{"formula": "Pd6PtCu5", "sg": "Cmmm", "xc": "r²SCAN", "interband ε2 (0.5 eV)": 102, "interband ε2 (0.75 eV)": 52, "interband ε2 (1 eV)": 40, "interband ε2 (1.25 eV)": 32, "interband ε2 (1.5 eV)": 26, "interband ε2 (2 eV)": 17}
{"formula": "Ca1 Ir1 Ni1 P2", "sg": "I-4m2", "xc": "r²SCAN", "interband ε2 (0.5 eV)": 64, "interband ε2 (0.75 eV)": 45, "interband ε2 (1 eV)": 27, "interband ε2 (1.25 eV)": 16, "interband ε2 (1.5 eV)": 17, "interband ε2 (2 eV)": 13}
{"formula": "As1 Si1 Zr1", "sg": "P4/nmm", "xc": "r²SCAN", "interband ε2 (3 eV)": 19, "interband ε2 (5 eV)": 15}
{"formula": "Pt3 Sr2 Zn1", "sg": "P6_3/mmc", "xc": "r²SCAN", "interband ε2 (0.5 eV)": 53, "interband ε2 (0.75 eV)": 55, "interband ε2 (1 eV)": 28, "interband ε2 (1.25 eV)": 18, "interband ε2 (1.5 eV)": 17, "interband ε2 (2 eV)": 18}
{"formula": "Ge2 La1 Ni1 Rh1", "sg": "P4/nmm", "xc": "r²SCAN", "interband ε2 (3 eV)": 11, "interband ε2 (5 eV)": 8.7}
{"formula": "Ca4PdCu", "sg": "C2/c", "xc": "r²SCAN", "interband ε2 (0.5 eV)": 90, "interband ε2 (0.75 eV)": 51, "interband ε2 (1 eV)": 29, "interband ε2 (1.25 eV)": 20, "interband ε2 (1.5 eV)": 14, "interband ε2 (2 eV)": 6.3}
{"formula": "Au7 Ca2 Cu1", "sg": "P-4m2", "xc": "r²SCAN", "interband ε2 (3 eV)": 9.6, "interband ε2 (5 eV)": 5.6}
{"formula": "Ba2IrZn3Sn4", "sg": "P-4m2", "xc": "r²SCAN", "interband ε2 (0.5 eV)": 60, "interband ε2 (0.75 eV)": 41, "interband ε2 (1 eV)": 36, "interband ε2 (1.25 eV)": 18, "interband ε2 (1.5 eV)": 17, "interband ε2 (2 eV)": 17}
{"formula": "Pd8Bi2As", "sg": "C2/m", "xc": "r²SCAN", "interband ε2 (3 eV)": 12, "interband ε2 (5 eV)": 6.8}
{"formula": "YPd3Pt2", "sg": "R-3m", "xc": "r²SCAN", "interband ε2 (0.5 eV)": 100, "interband ε2 (0.75 eV)": 54, "interband ε2 (1 eV)": 39, "interband ε2 (1.25 eV)": 31, "interband ε2 (1.5 eV)": 23, "interband ε2 (2 eV)": 13}
{"formula": "Cu2 In1 La1 Sn1", "sg": "P4/nmm", "xc": "r²SCAN", "interband ε2 (3 eV)": 11, "interband ε2 (5 eV)": 8.3}
{"formula": "AuSbAs2", "sg": "C2/m", "xc": "r²SCAN", "interband ε2 (3 eV)": 15, "interband ε2 (5 eV)": 6.1}
{"formula": "ZrZnSb2", "sg": "P4/mmm", "xc": "r²SCAN", "interband ε2 (3 eV)": 14, "interband ε2 (5 eV)": 11}
{"formula": "Fe1 Ni1", "sg": "Pmma", "xc": "r²SCAN", "interband ε2 (3 eV)": 16, "interband ε2 (5 eV)": 5.0}
{"formula": "Sc2 Zn1", "sg": "Cmcm", "xc": "r²SCAN", "interband ε2 (3 eV)": 10, "interband ε2 (5 eV)": 6.3}
{"formula": "Al1 B2 Ru2", "sg": "I4/mmm", "xc": "r²SCAN", "interband ε2 (0.5 eV)": 8.6, "interband ε2 (0.75 eV)": 13, "interband ε2 (1 eV)": 8.6, "interband ε2 (1.25 eV)": 7.5, "interband ε2 (1.5 eV)": 5.5, "interband ε2 (2 eV)": 6.2}